Calculated properties

β-magnesium silicide, holes
functional: PBEsol on HSE06 bands + SOC
remark: The mobility isn't shown to be converged with the carriers' mesh of wavevectors; The power factor isn't converged with the carriers' mesh of wavevectors
drift mobility at room temperature: 190 cm² V⁻¹ s⁻¹
μw (300 K): 320 cm² V⁻¹ s⁻¹
carrier diffusion coefficient at room temperature: 4.9 cm²/s
τm(300 K): 45 fs
conductivity mass (300 K): 0.41 m_0
total density-of-states effective mass at room temperature: 1.4 m_0

wurtzite CdSe (P63mc), electrons
functional: PBEsol on HSE06 bands + SOC
drift mobility at room temperature: 1000 cm² V⁻¹ s⁻¹
μw (300 K): 40 cm² V⁻¹ s⁻¹
carrier diffusion coefficient at room temperature: 26 cm²/s
τm(300 K): 71 fs
relative contribution of the acoustic branches to electrical resistivity (nearest 5%): 0.00
conductivity mass (300 K): 0.12 m_0

ferroelectric lithium niobate (#161), holes
functional: PBEsol on HSE06 bands + SOC
remark: The power factor isn't converged with the carriers' mesh of wavevectors; At their thermal speed the carriers would travel less than 0.5 nm between collisions, so transport in bands, which the calculation assumes, doesn't hold
drift mobility along the a axis at room temperature: 4.9 cm² V⁻¹ s⁻¹
μ_drift (∥ c, 300 K): 2.2 cm² V⁻¹ s⁻¹